Sc4S3O4 (space group Amm2, No. 38) by r2SCAN => unit cell volume (22 atoms) 311.2 Å³
YScAu2Si2 (space group P3m1, No. 156) by r2SCAN => unit cell volume (Z = 1) 114.2 Å³
Y4Pt4GaSn (space group P4/mnc, No. 128) by PET-OMAD-S (machine-learned potential) => unit cell volume 418.4 Å³, number of atoms in the cell 20, volume per atom 20.92 Å³
SrPd9Ga3 (space group C2/m) by r2SCAN => unit cell volume (Z = 2) 422.0 Å³
NdTa3O9 (space group Pmc21, No. 26) by r2SCAN => unit cell volume 715.0 Å³, number of formula units Z 4, volume per atom 13.75 Å³
K2TeO4 (space group Pnma) by r2SCAN => unit cell volume (Z = 4) 542.4 Å³
Pb4SnSe4Te (space group Cm) by r2SCAN => unit cell volume 600.5 Å³, number of formula units Z 2
InGaB2P4 (space group Amm2, No. 38) by PBEsol => unit cell volume 264.7 Å³, number of atoms in the cell 16
ThN6 (space group P63/m, No. 176) by r2SCAN => unit cell volume (14 atoms) 252.1 Å³
Sr2Ag6ZnGa (space group C2/m, No. 12) by r2SCAN => unit cell volume (20 atoms) 472.4 Å³
CsRbH2I4 (space group I422, No. 97) by r2SCAN+D4 => unit cell volume 636.5 Å³, number of formula units Z 2
Ba3V4O13 (space group C2/c, No. 15) by r2SCAN => unit cell volume 1350 Å³, number of formula units Z 4, volume per atom 16.88 Å³
rutile-type TeO2 by PBEsol+D3(BJ) => unit cell volume 84.26 Å³, number of atoms in the cell 6
AlGa3N2P2 (space group P3m1, No. 156) by PBEsol => unit cell volume 124.4 Å³, number of formula units Z 1
Pb3Se2Te (space group P-6m2, No. 187) by PET-MAD-S 1.6 (machine-learned potential) => unit cell volume (Z = 2) 463.5 Å³
ZnGa2S2Te2 (space group P1) by r2SCAN => unit cell volume (Z = 1) 180.6 Å³